r2SCAN run on Ba3InO9Te2 in P-3m1, trigonal finished: 5d-projected local density of states at the Fermi level per eV per barium atom = 0.004, 5s-projected local density of states at the Fermi level per eV per indium atom = 0.11, 5p-projected local density of states at the Fermi level per eV per indium atom = 0.081, 5s-projected local density of states at the Fermi level per eV per tellurium atom = 0.36, 5p-projected local density of states at the Fermi level per eV per tellurium atom = 0.089, 2p-projected local density of states at the Fermi level per eV per oxygen atom = 0.16